Simulation summary

| crystal | symmetry | system | method | remark | result |
|---|---|---|---|---|---|
| cubic Laves phase YCo2 | Fd-3m | - | DFT (r2SCAN) | - | Im ε_inter at ħω = 0.5 eV 33; Im ε_inter at ħω = 0.75 eV 36; Im ε_inter at ħω = 1 eV 51; Im ε_inter at ħω = 1.25 eV 40; Im ε_inter at ħω = 1.5 eV 33; Im ε_inter at ħω = 2 eV 24 |
| RbLiSbCl6 | P312 | - | r2SCAN+rVV10 | - | energy above the convex hull 79 meV atom⁻¹; cohesive energy per atom 2.97 eV per atom; density ρ 2.64 g/cm3; formation energy with SOC -1.509 eV per atom |
| trigonal ZrMoN2 | P312 | cell parameters taken from TiMoN2 | DFT-PBEsol | - | electronic DOS in a window of about ±0.4 eV centered on the Fermi energy 0.271 states/eV per atom |
| orthorhombic Hf4Ti2SiGe3 | Amm2 | - | DFT (r2SCAN) | - | cell length a 3.738 Å; lattice parameter b 9.742 Å; unit cell dimension c 9.720 Å; density ρ 9.905 g/cm3; mean nearest-neighbour (NN) spacing 2.625 Å; min. Ge–1NN distance 2.519 Å |
| rhombohedral Sc3IrO6 | R-3 | Mg incorporated on the Sc sublattice | r2SCAN, against HSE06's band edges | - | acceptor level above the VBM 0.82 eV; deepest defect level measured from the nearest band edge 0.82 eV |
| Ni2In3 | P-3m1 | In 3d core level, reference: indium, in space group 139 | DFT (r2SCAN) | - | core-electron binding energy (CEBE) measured from the Fermi level 443.79 eV; ΔBE -0.11 eV; initial-state contribution to the core-level shift -0.19 eV; screening contribution to the core-level shift 0.09 eV |
| monoclinic La2Pd6Cu | C2/m | - | DFT (r2SCAN) | - | calculated band gap 0.00 eV |
| orthorhombic Co2Pt | Cmcm | parallel spin configuration | DFT (r2SCAN) | - | magnetic moment 1.42 μ_B/atom |
| CsMg3ZnPAs2 | Pmm2 | -1.5% biaxial strain in the (010) plane | QSGW | - | strong optical absorption onset E_onset at 10 μm⁻¹ 3.282 eV; power reflection coefficient at 589 nm 23.82 %; index of refraction at 589 nm 2.907; k at 589 nm 0.022; index of refraction at 193 nm 1.581; k at 193 nm 2.409 |
| RbLa2Cl6 | C2/c | - | r2SCAN+rVV10 | - | La quadrupolar coupling constant CQ (absolute value) 31.1 MHz; highest ν_NQR(La) 6.53 MHz |
| monoclinic Tl2VI4Br2 | C2/m | - | hybrid DFT (HSE06) | - | calculated band gap 1.12 eV |
| CuAu-ordered Ga2AsP | P-4m2 | conduction-band electrons | HSE06 + SOC | - | maximum power factor divided by relaxation time at room temperature with a Seebeck coefficient magnitude of at least 100 μV/K 16 ×10¹⁰ W/(m K² s); maximum power factor divided by relaxation time at 600 K with a Seebeck coefficient magnitude of at least 100 μV/K 65 ×10¹⁰ W/(m K² s) |
| trigonal LiAgAt2 | P3m1 | - | r2SCAN+rVV10 | - | energy offset between the first and second valence bands 0.00 eV |
| trigonal HfV3C2As2 | P3m1 | - | DFT (r2SCAN) | - | shear modulus G 131 GPa; Young's modulus 324 GPa; Poisson's ratio (μ) 0.23; density ρ 8.24 g/cm3; bulk modulus 203 GPa; universal anisotropic index 0.29 |
| cubic TiRuTe | F-43m | gap: HSE06, wavelength: 1550, thickness: 500 | r2SCAN+rVV10 | - | calculated Kane energy EP of the lowest direct interband transition 1.06 eV |
| tetragonal U3Si2C2 | I4/mmm | - | SevenNet-l3i5 (machine-learned potential) | without LO-TO splitting | ω_max(Γ) 712 cm⁻¹ |
| InAlN2 | I-42d | - | r2SCAN shifted to the HSE06 gap | - | calculated offset of the absorption onset above the band gap 0.07 eV; direct absorption edge (α = 10 μm⁻¹) 3.48 eV; linear absorption coefficient (direct transitions, 589 nm) 0.00 per μm; limiting efficiency of a 0.5-micrometre-thick solar cell based on the direct absorption spectrum 10.3 % |
| tetragonal Rb2TeCl2Br4 | I4/m | (101) facet, slab thickness = 18.3 Å | DFT-PBEsol | - | E_vac − E_CBM 3.87 eV |
| monoclinic Ra2AmF8 | C2/m | - | DFT (r2SCAN) | - | site-projected magnetic moment of Am 4.53 Bohr magnetons |
| cubic Cs3KH4 | Pm-3m | - | hybrid DFT (HSE06) | - | mean atomic volume 30.8 Å3/atom |
| Ca2Ir3CuSi4 | P-4m2 | - | DFT (r2SCAN) | - | dNN(Cu–Si) 2.41 Å; dNN(Ir–Si) 2.41 Å; dNN(Ca–Ir) 3.13 Å |
| NaRbTa2S4 | P-3m1 | - | DD-RSH-CAM | - | calculated smallest valence-to-conduction band gap at the same k-point 1.685 eV |
| tetragonal Pd3PtSi2 | I-42d | - | DFT-PBEsol | doubtful | mixing energy relative to Pt2Si and Pd2Si in the I4/mmm structure -12.96 meV atom⁻¹ |
| Fm-3m VH2(111) on P-3m1 Ag2BaS2(0001) | - | - | r2SCAN+rVV10 | this method failed a lab check: work of separation | interfacial work of separation 0.78 J/m2 |
| monoclinic SrGa2O4 | P2_1 | Eu incorporated on the Sr sublattice, Wyckoff position 2a (0.2, 0, 0.04) | r2SCAN with HSE06 band edges | - | FWHM at room temperature of the luminescence from hole capture by a centre of charge 0 0.52 eV |
| triclinic Cr8O21 | P-1 | - | r2SCAN+U | - | shear modulus G 17 GPa; Young's modulus 43 GPa |
| monoclinic La6PtS5 | C2/m | - | r2SCAN+rVV10 | - | elastic stiffness C11 130 GPa; elastic stiffness C12 51.5 GPa; elastic stiffness C13 63.9 GPa; elastic stiffness C22 132 GPa; elastic stiffness C23 63.5 GPa; elastic stiffness C33 119 GPa |
| monoclinic Al5B3C6 | Cm | - | DFT (r2SCAN) | - | mean atomic volume 12.0 Å3/atom |
| orthorhombic NiAuGa | Cmcm | - | DFT (r2SCAN) | - | Im ε_inter at ħω = 3 eV 10; Im ε_inter at ħω = 5 eV 8.0 |
| P-4m2 Si3Ge(110) [diamond structure (100)] on Pnma MoO3(100) | - | - | r2SCAN+rVV10 with HSE06 band edges | - | VBO (film − the substrate) 2.68 eV; CBO (film − the substrate) 0.30 eV |
| RuZn3 on AlN(0001) | - | - | r2SCAN with HSE06 band edges | this method failed its lab check | electron injection barrier 2.51 eV; hole injection barrier 3.10 eV |
| beta-Li3TiF6 | - | (310) facet, outermost layer Li, subsurface Li2F3, 3 F, Li and LiF2, from the bulk band edges | r2SCAN+U | - | surface ionization potential (IP) 4.82 eV |